First-principles data

crystal & symmetry & method & cell volume V [Å³] & number of formula units Z \\
\hline
Sn$_4$Cu$_2$NbZr & #8 & SevenNet-0 (machine-learned potential) & 961.7 & 6 \\